Calculated properties

| Compound | Symmetry | Functional | Result |
|---|---|---|---|
| orthorhombic Fe1 Hf1 V1 | No. 38 | r2SCAN | energy above hull (E_hull) 10 meV per atom; cohesive energy (E_coh) 5.38 eV per atom; N(EF) 0.74 per eV per atom; unenhanced Sommerfeld coefficient γ 5.22 mJ/(mol K²); crystal density 10.35 g cm⁻³; formation energy with SOC -0.150 eV per atom |
| Ca3Ag4Sn7 | C2/m | r2SCAN | energy above hull (E_hull) 59 meV per atom; cohesive energy (E_coh) 3.20 eV per atom; N(EF) 0.32 per eV per atom; unenhanced Sommerfeld coefficient γ 10.6 mJ/(mol K²); crystal density 6.58 g cm⁻³; formation energy with SOC -0.304 eV per atom |
| monoclinic In2 Pd4 Ti3 | No. 12 | r2SCAN | energy above hull (E_hull) 13 meV per atom; cohesive energy (E_coh) 4.48 eV per atom; N(EF) 0.57 per eV per atom; unenhanced Sommerfeld coefficient γ 12.06 mJ/(mol K²); crystal density 8.94 g cm⁻³ |
| Sc8Sb | I4/mmm | r2SCAN | energy above hull (E_hull) 96 meV per atom; cohesive energy (E_coh) 4.07 eV per atom; N(EF) 1.13 per eV per atom; unenhanced Sommerfeld coefficient γ 23.94 mJ/(mol K²); crystal density 3.70 g cm⁻³; formation energy with SOC -0.203 eV per atom |
| orthorhombic La1 Ni10 Si2 | No. 71 | r2SCAN | energy above hull (E_hull) 82 meV per atom; cohesive energy (E_coh) 4.92 eV per atom; N(EF) 0.74 per eV per atom; unenhanced Sommerfeld coefficient γ 22.5 mJ/(mol K²); crystal density 8.23 g cm⁻³ |
| cubic Sc1 Te8 Y6 | No. 225 | r²SCAN+rVV10 | energy above hull (E_hull) 24 meV per atom; cohesive energy (E_coh) 4.94 eV per atom; N(EF) 0.46 per eV per atom; unenhanced Sommerfeld coefficient γ 16.4 mJ/(mol K²); crystal density 5.85 g cm⁻³; formation energy with SOC -1.578 eV per atom |
| orthorhombic Cu1 La1 Si1 | No. 71 | r2SCAN | energy above hull (E_hull) 41 meV per atom; cohesive energy (E_coh) 4.79 eV per atom; N(EF) 0.32 per eV per atom; unenhanced Sommerfeld coefficient γ 2.28 mJ/(mol K²); crystal density 5.95 g cm⁻³ |
| monoclinic Ga1 In2 Se6 Sn1 | No. 15 | r²SCAN+rVV10 | energy above hull (E_hull) 102 meV per atom; cohesive energy (E_coh) 3.33 eV per atom; N(EF) 0.17 per eV per atom; unenhanced Sommerfeld coefficient γ 3.9 mJ/(mol K²); crystal density 5.44 g cm⁻³; formation energy with SOC -0.525 eV per atom |
| AgInAlSe4 | I-4 | r²SCAN+rVV10 | energy above hull (E_hull) 104 meV per atom; cohesive energy (E_coh) 3.45 eV per atom; N(EF) 0.89 per eV per atom; unenhanced Sommerfeld coefficient γ 14.70 mJ/(mol K²); crystal density 5.14 g cm⁻³ |
| orthorhombic C2 Ge1 Zr4 | No. 63 | r2SCAN | energy above hull (E_hull) 40 meV per atom; cohesive energy (E_coh) 6.89 eV per atom; N(EF) 0.43 per eV per atom; unenhanced Sommerfeld coefficient γ 7.14 mJ/(mol K²); crystal density 6.69 g cm⁻³ |
| Sr8Bi2Sb3 | Cmmm | r²SCAN+rVV10 | energy above hull (E_hull) 107 meV per atom; cohesive energy (E_coh) 3.31 eV per atom; N(EF) 0.23 per eV per atom; unenhanced Sommerfeld coefficient γ 7.2 mJ/(mol K²); crystal density 4.80 g cm⁻³; formation energy with SOC -1.069 eV per atom |
| orthorhombic Ge6 Ta2 W1 | No. 21 | r2SCAN | energy above hull (E_hull) 90 meV per atom; cohesive energy (E_coh) 5.30 eV per atom; N(EF) 0.25 per eV per atom; unenhanced Sommerfeld coefficient γ 5.40 mJ/(mol K²); crystal density 11.53 g cm⁻³; formation energy with SOC -0.050 eV per atom |
| Sr3MgSn6 | R-3c | r2SCAN | energy above hull (E_hull) 85 meV per atom; cohesive energy (E_coh) 3.16 eV per atom; N(EF) 0.42 per eV per atom; unenhanced Sommerfeld coefficient γ 10.0 mJ/(mol K²); crystal density 5.44 g cm⁻³; formation energy with SOC -0.497 eV per atom |
| orthorhombic Ag2 Al5 Ca1 | No. 71 | r2SCAN | energy above hull (E_hull) 34 meV per atom; cohesive energy (E_coh) 3.42 eV per atom; N(EF) 0.26 per eV per atom; unenhanced Sommerfeld coefficient γ 4.96 mJ/(mol K²); crystal density 4.25 g cm⁻³ |
| Gd2RhAu | Amm2 | r2SCAN | energy above hull (E_hull) 8 meV per atom; cohesive energy (E_coh) 5.06 eV per atom; N(EF) 0.62 per eV per atom; unenhanced Sommerfeld coefficient γ 5.84 mJ/(mol K²); crystal density 11.1 g cm⁻³; formation energy with SOC -0.848 eV per atom |
| tetragonal Ge1 La6 Zn1 | No. 139 | r2SCAN | energy above hull (E_hull) 93 meV per atom; cohesive energy (E_coh) 3.91 eV per atom; N(EF) 0.78 per eV per atom; unenhanced Sommerfeld coefficient γ 14.72 mJ/(mol K²); crystal density 6.61 g cm⁻³ |
| YRu2Zn3 | P6/mmm | r2SCAN | energy above hull (E_hull) 55 meV per atom; cohesive energy (E_coh) 3.76 eV per atom; N(EF) 0.69 per eV per atom; unenhanced Sommerfeld coefficient γ 9.72 mJ/(mol K²); crystal density 8.23 g cm⁻³ |
| monoclinic C3 Ga3 Sc2 Zr4 | No. 15 | r2SCAN | energy above hull (E_hull) 76 meV per atom; cohesive energy (E_coh) 5.96 eV per atom; N(EF) 0.33 per eV per atom; unenhanced Sommerfeld coefficient γ 9.2 mJ/(mol K²); crystal density 5.66 g cm⁻³ |
| monoclinic Ni1 Pd2 Rh1 | No. 8 | r2SCAN | energy above hull (E_hull) 70 meV per atom; cohesive energy (E_coh) 4.52 eV per atom; N(EF) 0.96 per eV per atom; unenhanced Sommerfeld coefficient γ 9.00 mJ/(mol K²); crystal density 11.28 g cm⁻³ |
| CaRu2Ga2B | P4/mmm | r2SCAN | energy above hull (E_hull) 0.0 meV per atom; cohesive energy (E_coh) 4.96 eV per atom; N(EF) 0.34 per eV per atom; unenhanced Sommerfeld coefficient γ 4.80 mJ/(mol K²); crystal density 6.84 g cm⁻³ |
| SrPd4Cu2Ga | R-3m | r2SCAN | energy above hull (E_hull) 105 meV per atom; cohesive energy (E_coh) 4.00 eV per atom; N(EF) 0.26 per eV per atom; unenhanced Sommerfeld coefficient γ 4.80 mJ/(mol K²); crystal density 8.59 g cm⁻³ |
| orthorhombic La4 Pd3 Rh1 | No. 25 | r2SCAN | energy above hull (E_hull) 3 meV per atom; cohesive energy (E_coh) 5.02 eV per atom; N(EF) 0.64 per eV per atom; unenhanced Sommerfeld coefficient γ 12.08 mJ/(mol K²); crystal density 8.09 g cm⁻³ |
| cubic O8 Pa3 Yb1 | No. 221 | r2SCAN | energy above hull (E_hull) 0.0 meV per atom; cohesive energy (E_coh) 7.57 eV per atom; N(EF) 0.59 per eV per atom; unenhanced Sommerfeld coefficient γ 16.7 mJ/(mol K²); crystal density 10.48 g cm⁻³; formation energy with SOC -3.939 eV per atom |
| monoclinic ordered Mg0.5Zn0.5Zr | No. 8 | r2SCAN | energy above hull (E_hull) 96 meV per atom; cohesive energy (E_coh) 3.72 eV per atom; N(EF) 0.80 per eV per atom; unenhanced Sommerfeld coefficient γ 3.78 mJ/(mol K²); crystal density 5.59 g cm⁻³ |
| trigonal Ir1 Mn1 O6 Pd1 | No. 163 | r²SCAN+U | energy above hull (E_hull) 121 meV per atom; N(EF) 0.15 per eV per atom; unenhanced Sommerfeld coefficient γ 3.24 mJ/(mol K²); crystal density 7.65 g cm⁻³; formation energy with SOC -1.049 eV per atom |
| tetragonal Bi1 Ga3 La2 Pt4 | No. 115 | r2SCAN | energy above hull (E_hull) 69 meV per atom; cohesive energy (E_coh) 5.10 eV per atom; N(EF) 0.50 per eV per atom; unenhanced Sommerfeld coefficient γ 11.9 mJ/(mol K²); crystal density 11.75 g cm⁻³; formation energy with SOC -0.923 eV per atom |
| tetragonal As2 Ca1 Ni4 Sb1 | No. 123 | r2SCAN | energy above hull (E_hull) 85 meV per atom; cohesive energy (E_coh) 4.08 eV per atom; N(EF) 0.62 per eV per atom; unenhanced Sommerfeld coefficient γ 11.68 mJ/(mol K²); crystal density 7.01 g cm⁻³; formation energy with SOC -0.454 eV per atom |
| hexagonal As2 Ca1 Ni2 Zr1 | No. 194 | r2SCAN | energy above hull (E_hull) 0.0 meV per atom; cohesive energy (E_coh) 4.77 eV per atom; N(EF) 0.36 per eV per atom; unenhanced Sommerfeld coefficient γ 5.04 mJ/(mol K²); crystal density 6.29 g cm⁻³ |
| orthorhombic Cr1 Cu2 Pt3 | No. 65 | r2SCAN | energy above hull (E_hull) 2 meV per atom; cohesive energy (E_coh) 5.01 eV per atom; N(EF) 0.65 per eV per atom; unenhanced Sommerfeld coefficient γ 9.18 mJ/(mol K²); crystal density 15.4 g cm⁻³; formation energy with SOC -0.271 eV per atom |
| Sc6MgZr3 | P21/m | r2SCAN | energy above hull (E_hull) 46 meV per atom; cohesive energy (E_coh) 4.27 eV per atom; N(EF) 1.01 per eV per atom; unenhanced Sommerfeld coefficient γ 23.7 mJ/(mol K²); crystal density 3.92 g cm⁻³ |
| monoclinic Co3 La8 Ni2 | No. 12 | r2SCAN | energy above hull (E_hull) 121 meV per atom; cohesive energy (E_coh) 4.24 eV per atom; N(EF) 0.82 per eV per atom; unenhanced Sommerfeld coefficient γ 25.1 mJ/(mol K²); crystal density 6.28 g cm⁻³ |
| orthorhombic Cu10 Hf1 Y1 | No. 47 | r2SCAN | energy above hull (E_hull) 54 meV per atom; cohesive energy (E_coh) 4.23 eV per atom; N(EF) 0.62 per eV per atom; unenhanced Sommerfeld coefficient γ 17.5 mJ/(mol K²); crystal density 8.93 g cm⁻³; formation energy with SOC -0.110 eV per atom |